| formula | functional | remark | result |
|---|---|---|---|
| Pm-3n V3Sn(110) on C2/m CuAl(11-2) | r2SCAN+rVV10 | - | ideal work of separation 4.41 J m⁻²; smallest cross-interface atomic separation 2.53 Å; CPD -0.498 eV |
| α-SnWO₄(010)/hexagonal WSe₂(0001) interface | r2SCAN+rVV10 | - | ideal work of separation 0.20 J m⁻²; smallest cross-interface atomic separation 3.54 Å; interfacial dipole 0.08 eV |
| Fm-3m Mg2Sn(111) on R-3m Sb2Te3(0001) | r2SCAN+rVV10 | - | ideal work of separation 0.47 J m⁻²; smallest cross-interface atomic separation 2.96 Å |
| orthorhombic AlTaO₄(010)/zinc-blende AlSb(110) interface | r2SCAN+rVV10 | - | ideal work of separation 0.539 J m⁻²; smallest cross-interface atomic separation 1.88 Å; interfacial dipole -1.33 eV |
| Pm-3m CoGa(110) on P42/mnm MgF2(110) | r2SCAN+rVV10 | this method failed a lab check: work of separation | ideal work of separation 0.44 J m⁻² |
| I41/a CaWO4(001) on Pm-3m SrMnO3(100) | r2SCAN+rVV10 | - | ideal work of separation 1.92 J m⁻²; smallest cross-interface atomic separation 1.88 Å; interfacial dipole -0.828 eV |
| cubic TiC(100)/cubic YN(100) interface | r2SCAN+rVV10 | this method failed a lab check: work of separation | ideal work of separation 0.893 J m⁻² |
| half-Heusler YPtSb(100)/hexagonal InGaO₃(101̄2) interface | r2SCAN+rVV10 | - | ideal work of separation 2.03 J m⁻²; smallest cross-interface atomic separation 2.13 Å; interfacial dipole -1.23 eV |
| P42/mnm SnO2(100) on P-3m1 HfSe2(0001) | r2SCAN+rVV10 | - | ideal work of separation 0.32 J m⁻²; smallest cross-interface atomic separation 3.09 Å; interfacial dipole 0.63 eV |
| hexagonal TaS₂(0001)/α-SnWO₄(010) interface | r2SCAN+rVV10 | this method failed a lab check: work of separation | ideal work of separation 0.253 J m⁻² |
| orthorhombic PdS₂(001)/orthorhombic Sr₂Ge(001) interface | r2SCAN+rVV10 | - | ideal work of separation 1.13 J m⁻²; smallest cross-interface atomic separation 2.29 Å; interfacial dipole 2.37 eV |
| BL NaInI₄O₁₂ | r2SCAN+rVV10 | - | W_sep 0.847 J m⁻²; shear stiffness K_s 64.3 GPa/nm; interlayer gap d_gap (nucleus to nucleus) 0.580 Å |